First-principles data

- La2Pd3AuP4 [No. 115]: r²SCAN energy above the ground-state hull 56 meV/atom, energy of cohesion 4.69 eV atom⁻¹, density of states at the Fermi energy 0.28 per eV per atom, bare electronic specific heat coefficient γ 6.5 mJ/(mol K²), ρ 8.26 g/cm3, formation energy with SOC -0.981 eV atom⁻¹
- LaYBi [No. 139]: r2SCAN+rVV10 energy above the ground-state hull 34 meV/atom, energy of cohesion 4.54 eV atom⁻¹, density of states at the Fermi energy 0.77 per eV per atom, bare electronic specific heat coefficient γ 5.43 mJ/(mol K²), ρ 7.93 g/cm3, formation energy with SOC -0.811 eV atom⁻¹
- Ni3RuSi4 [No. 6]: r²SCAN energy above the ground-state hull 7 meV/atom, energy of cohesion 5.39 eV atom⁻¹, density of states at the Fermi energy 0.20 per eV per atom, bare electronic specific heat coefficient γ 3.76 mJ/(mol K²), ρ 6.56 g/cm3
- KBa2F6 [Immm]: r²SCAN energy above the ground-state hull 85 meV/atom, energy of cohesion 4.52 eV atom⁻¹, density of states at the Fermi energy 0.67 per eV per atom, bare electronic specific heat coefficient γ 14.22 mJ/(mol K²), ρ 3.99 g/cm3
- SrAu2Sn [No. 194]: r²SCAN energy above the ground-state hull 59 meV/atom, energy of cohesion 3.58 eV atom⁻¹, density of states at the Fermi energy 0.42 per eV per atom, bare electronic specific heat coefficient γ 4.00 mJ/(mol K²), ρ 9.88 g/cm3, formation energy with SOC -0.598 eV atom⁻¹
- La2Rh3Al [No. 166]: r²SCAN energy above the ground-state hull 39 meV/atom, energy of cohesion 5.52 eV atom⁻¹, density of states at the Fermi energy 0.37 per eV per atom, bare electronic specific heat coefficient γ 5.22 mJ/(mol K²), ρ 8.86 g/cm3
- La4FeGa [P-1]: r²SCAN energy above the ground-state hull 111 meV/atom, energy of cohesion 4.01 eV atom⁻¹, density of states at the Fermi energy 0.83 per eV per atom, bare electronic specific heat coefficient γ 11.70 mJ/(mol K²), ρ 6.36 g/cm3
- ScRhAl2 [No. 62]: r²SCAN energy above the ground-state hull 48 meV/atom, energy of cohesion 5.03 eV atom⁻¹, density of states at the Fermi energy 0.33 per eV per atom, bare electronic specific heat coefficient γ 3.08 mJ/(mol K²), ρ 4.93 g/cm3
- Nb6RhSb [No. 200]: r²SCAN energy above the ground-state hull 93 meV/atom, energy of cohesion 6.07 eV atom⁻¹, density of states at the Fermi energy 1.30 per eV per atom, bare electronic specific heat coefficient γ 24.48 mJ/(mol K²), ρ 9.15 g/cm3, formation energy with SOC -0.248 eV atom⁻¹
- MgPtGa4 [No. 63]: r²SCAN energy above the ground-state hull 46 meV/atom, energy of cohesion 3.50 eV atom⁻¹, density of states at the Fermi energy 0.26 per eV per atom, bare electronic specific heat coefficient γ 3.66 mJ/(mol K²), ρ 7.86 g/cm3, formation energy with SOC -0.373 eV atom⁻¹
- Pt2GaGe [No. 11]: r²SCAN energy above the ground-state hull 0.0 meV/atom, energy of cohesion 5.13 eV atom⁻¹, density of states at the Fermi energy 0.19 per eV per atom, bare electronic specific heat coefficient γ 1.76 mJ/(mol K²), ρ 13.65 g/cm3, formation energy with SOC -0.583 eV atom⁻¹
- iron dinitride (FeN2) [No. 58]: r²SCAN energy above the ground-state hull 269 meV/atom, energy of cohesion 4.58 eV atom⁻¹, density of states at the Fermi energy 0.22 per eV per atom, bare electronic specific heat coefficient γ 1.53 mJ/(mol K²), ρ 5.77 g/cm3
- TaNb2VSe8 [No. 160]: r2SCAN+rVV10 energy above the ground-state hull 19 meV/atom, energy of cohesion 4.98 eV atom⁻¹, density of states at the Fermi energy 0.33 per eV per atom, bare electronic specific heat coefficient γ 9.2 mJ/(mol K²), ρ 6.62 g/cm3, formation energy with SOC -0.944 eV atom⁻¹
- Sc2ZrGa3 [No. 65]: r²SCAN energy above the ground-state hull 129 meV/atom, energy of cohesion 4.28 eV atom⁻¹, density of states at the Fermi energy 0.61 per eV per atom, bare electronic specific heat coefficient γ 8.64 mJ/(mol K²), ρ 5.77 g/cm3
- Ca2Co2Ga [No. 71]: r²SCAN energy above the ground-state hull 172 meV/atom, energy of cohesion 3.36 eV atom⁻¹, density of states at the Fermi energy 0.49 per eV per atom, bare electronic specific heat coefficient γ 5.80 mJ/(mol K²), ρ 4.55 g/cm3
- Fe2Ni8B [No. 71]: r²SCAN energy above the ground-state hull 122 meV/atom, energy of cohesion 4.85 eV atom⁻¹, density of states at the Fermi energy 0.63 per eV per atom, bare electronic specific heat coefficient γ 16.4 mJ/(mol K²), ρ 8.52 g/cm3